DFT results

SSe3SnZn2 in Cm, no. 8 by PET-MAD-S 1.6 (machine-learned potential) → cell volume V 347.2 Å³, number of atoms in the cell 14
Ba3Y in Fm-3m, no. 225 by HSE → conventional cell volume 860.0 Å³, number of formula units Z 4
SSe5Zn6 in P3m1, no. 156 by AM05 → unit cell volume (12 atoms) 271.0 Å³
GeMnSe3Tl in P21/m, no. 11 by r2SCAN+rVV10 → conventional cell volume (12 atoms) 306.0 Å³